r²SCAN-L run on TaMoCo10 (space group R-3) (remark: doubtful: it includes the strain energy of another functional's geometry) finished: energy of formation = 0.07 eV per atom
DFT (r2SCAN) run on Mn3Co4Ga (space group P4/mmm) finished: bulk modulus = 200 GPa
DFT (r2SCAN) run on Rb2CaIrO6 (space group Fm-3m) finished: states at Fermi level with spin-orbit coupling = 0.52 per eV per atom, cohesive energy with spin-orbit coupling = 4.26 eV/atom
r²SCAN+D3(BJ) run on ScLuTe3 (space group Cmc21) finished: volume = 31.9 Å³ per atom
hybrid DFT (HSE06) run on Ca3FeCu2O6 (space group C2/m) finished: volume = 11.9 Å³ per atom
rVV10 run on Mo3SSe4Te (space group Cm), -3.6% biaxial strain in the (100) plane (remark: without LO-TO splitting) finished: top optical phonon = 381 cm⁻¹
r²SCAN shifted to the HSE06 gap run on SrCaPdO3 (space group Imm2) finished: calculated onset above band gap = 0.78 eV, onset of direct absorption at 10 per μm = 3.41 eV, direct absorption at 589 nm = 0.00 per μm, efficiency of an ideal solar cell 0.5 μm thick by direct absorption = 4.2 %
r²SCAN+rVV10 run on Cs2EuBr4 (space group I4/mmm) finished: calculated band gap = 1.05 eV
DFT (r2SCAN) run on HfIr2 (space group Cmmm), (201) surface finished: surface energy = 2.64 J/m²
r²SCAN with HSE06 band edges run on Cd2ZnS3 (space group Imm2), vacant sulfur site, site 2b at 0 0.5 0.72 (remark: further charges may be stable) finished: transition level above valence band (+2/0) = 1.43 eV, transition level below conduction band (+2/0) = 0.93 eV
DFT (r2SCAN) run on Nb4Ir5Zn (space group P4/mmm) finished: states at Fermi level with spin-orbit coupling = 0.72 per eV per atom, cohesive energy with spin-orbit coupling = 6.41 eV/atom
DFT (r2SCAN) run on RhInGa (space group P-62m) finished: volume = 16.9 Å³ per atom
r²SCAN+rVV10 run on Na2AuBi (space group Cmcm) finished: rms displacement along one axis at 298 K (Na) = 0.186 Å, rms displacement along one axis at 298 K (Au) = 0.158 Å, rms displacement along one axis at 298 K (Bi) = 0.128 Å
r²SCAN shifted to the HSE06 gap run on CaB2S4 (space group P21/c) finished: refractive index at long wavelengths = 2.26, electronic permittivity = 5.10, refractive index at 589 nm = 2.33, birefringence at long wavelengths = 0.067, birefringence at 589 nm = 0.077, Abbe number = 24
DFT (r2SCAN) run on CrPd4PtP (space group P4/mmm) finished: states at the Fermi level per eV per atom of its element (Cr 3d) = 1.10, states at the Fermi level per eV per atom of its element (Pd 4d) = 0.21, states at the Fermi level per eV per atom of its element (Pt 5d) = 0.34, states at the Fermi level per eV per atom of its element (P 3p) = 0.23
r²SCAN+rVV10 run on Fm-3m Mg2Si(111) on Cmc21 ZrGeTe4(010) finished: work of separation = 0.450 J/m², shortest distance across = 2.64 Å, interface dipole = -1.03 eV